compound & symmetry & system & method & remark & result \\
\hline
iron mononitride & I4/mmm & - & BEEF-vdW & - & net magnetic moment μ 0.00 Bohr magnetons per atom \\
Hf(SO$_{4}$)$_{2}$·4H$_{2}$O & Fddd & - & r2SCAN+rVV10 & - & 2p-projected electron count per O site in the occupied bands 4.9; O 2p-band center vs. VBM (occupied states) -3.29 eV \\
C$_{3}$H$_{5}$N$_{2}$O$_{4}$PZn & P2$_{1}$/c & - & r2SCAN+rVV10 & - & 2p-projected electron count per O site in the occupied bands 5.1; O 2p-band center vs. VBM (occupied states) -3.39 eV; 2p-projected electron count per N site in the occupied bands 3.7; N 2p-band center vs. VBM (occupied states) -5.17 eV; 1s-projected electron count per H site in the occupied bands 0.6; H 1s-band center vs. VBM (occupied states) -6.94 eV \\
NbPtS2Se2 & P-3m1 & - & rVV10 & - & frequency of the lowest Γ-point optical mode (negative values denote imaginary frequencies) 28.35 1/cm \\
CrZn6 & Fm-3m & - & DFT-r2SCAN & - & intensity reflection coefficient at 450 nm 63 %; intensity reflection coefficient at 550 nm 61 %; intensity reflection coefficient at 633 nm 62 %; intensity reflection coefficient at 650 nm 61 % \\
BaCo$_{2}$(PO$_{4}$)$_{2}$ & R$\bar{3}$ & temp. 300 K & r2SCAN+U & - & a-axis phonon thermal conductivity κ$_{ph}$ 4.8 W/m-K; LTC along the b-axis 4.8 W/m-K; κ$_{lat}$ (c axis) 2.0 W/m-K \\
SnNbMoO$_{6}$ & P4$_{2}$nm & temp. 300 K & r2SCAN+U & - & phonon frequency below which 50% of the heat is carried 77 1/cm; phonon frequency below which 90% of the heat is carried 206 1/cm \\
TlAsSe3(100) & P21 & 19.1-Å-thick slab & HISS & - & conduction band minimum below the vacuum level 3.57 eV \\
(100)-oriented In$_{2}$Sn$_{5}$ surface & Immm & film thickness 8.5 Å & GAM & - & calculated VBM–CBM gap 0.00 eV \\
C$_{15}$H$_{18}$N$_{2}$O$_{2}$ & P1 & - & r2SCAN+rVV10 & - & calculated VBM–CBM gap 2.87 eV \\
W2NiB2 & P4/mbm & - & DFT-r2SCAN & - & average volume per atom 10.3 Å^3/atom \\
Ga$_{2}$CrS$_{4}$ & P$\bar{1}$ & temp. 300 K & r2SCAN+rVV10 & - & κ$_{L}$ along a in a single 100 nm grain 9.4 W/m-K; κ$_{L}$ ∥ b (within one 100 nm grain) 7.4 W/m-K; phonon thermal conductivity in the c direction inside one 100 nm grain 0.74 W/m-K \\
Ca$_{9}$Sn$_{3}$N$_{2}$ & P$\bar{3}$m1 & - & DFT-r2SCAN & - & average on-site force constant of Ca 79 N/m; average on-site force constant of Sn 54 N/m; average on-site force constant of N 127 N/m \\
K$_{3}$BrF$_{6}$ & P2$_{1}$/c & - & DFT-HSE06 & - & calculated minimum vertical gap between the valence and conduction bands 5.03 eV; calculated SOC-corrected band gap 4.97 eV \\
Sr$_{2}$TiO(PO$_{4}$)$_{2}$ & Cc & O self-interstitial, at the allowed chemical potentials that minimize its formation energy & r2SCAN with HSE06 band edges & - & charge-state +2 formation energy (E$_{F}$ at the VB maximum) 0.35 eV; charge-state +1 formation energy (E$_{F}$ at the VB maximum) 1.25 eV; charge-state 0 formation energy (E$_{F}$ at the VB maximum) 2.86 eV; charge-state -1 formation energy (E$_{F}$ at the VB maximum) 6.31 eV; charge-state -2 formation energy (E$_{F}$ at the VB maximum) 8.66 eV \\
KDyS2 & R-3m & Cl on S's site & DFT-HSE06 & 4f levels left out & transition level ε(+/0) measured from the VBM 3.15 eV; transition level ε(+/0) measured down from the CBM 0.06 eV \\
CuCoIn$_{2}$Se$_{5}$ & P1 & - & r2SCAN+rVV10 & - & net magnetic moment μ 0.00 Bohr magnetons per atom \\
FeCo$_{2}$B & Pnma & -1% (100) biaxial strain & DFT-PBEsol & - & net magnetic moment μ 1.10 Bohr magnetons per atom \\
monoclinic gadolinium tungstate & - & - & DFT-r2SCAN & - & 5d-projected electron count per Gd site in the occupied bands 1.1; Gd 5d-band center vs. VBM (occupied states) -2.93 eV; 4f-projected electron count per Gd site in the occupied bands 7.0; Gd 4f-band center vs. VBM (occupied states) -2.11 eV; 5d-projected electron count per W site in the occupied bands 3.1; W 5d-band center vs. VBM (occupied states) -3.77 eV \\
CaPtGe & P21/c & - & DFT-r2SCAN & - & intensity reflection coefficient at 450 nm 47 %; intensity reflection coefficient at 550 nm 49 %; intensity reflection coefficient at 633 nm 53 %; intensity reflection coefficient at 650 nm 54 % \\
Ti8Ni3Pd & P4/mmm & - & DFT-r2SCAN & - & avg. Bader vol. (Ni) 17.8 Å3; avg. Bader vol. (Pd) 21.0 Å3 \\
Ba$_{2}$PdAs$_{2}$ & C2/m & - & r2SCAN+rVV10 & - & barium 5d density of states at the Fermi energy per eV per barium atom 0.23; palladium 4d density of states at the Fermi energy per eV per palladium atom 0.52; arsenic 4s density of states at the Fermi energy per eV per arsenic atom 0.013; arsenic 4p density of states at the Fermi energy per eV per arsenic atom 0.62 \\
LiLaGe$_{2}$ & Pnma & - & DFT-r2SCAN & - & 5d-projected electron count per La site in the occupied bands 2.2; La 5d-band center vs. E$_{F}$ (occupied states) -2.45 eV; 4f-projected electron count per La site in the occupied bands 0.2; La 4f-band center vs. E$_{F}$ (occupied states) -1.71 eV; 4s-projected electron count per Ge site in the occupied bands 1.4; Ge 4s-band center vs. E$_{F}$ (occupied states) -8.66 eV \\
ZnAuF$_{6}$ & P2$_{1}$/c & - & DFT-r2SCAN & - & highest lattice vibrational frequency 611 1/cm; highest LO phonon frequency at Γ 604 1/cm; phonon band centre 261 1/cm; Debye characteristic temperature from the first moment of the phonon spectrum 501 K; largest gap in the phonon spectrum 66 1/cm; ZPVE 48.6 meV atom⁻¹ \\